CaLa3S4 (Cmmm) by DFT (r2SCAN) => imaginary part of the dielectric constant due to interband transitions at 3 eV 1.5, imaginary part of the dielectric constant due to interband transitions at 5 eV 3.7